(001) orthorhombic Sm3Pd3Ga8 surface (Immm)
functional: r²SCAN
remark: on (001), with the saddle 0.07 eV below the gas
r2SCAN H2(g) dissociative chemisorption barrier: 0 eV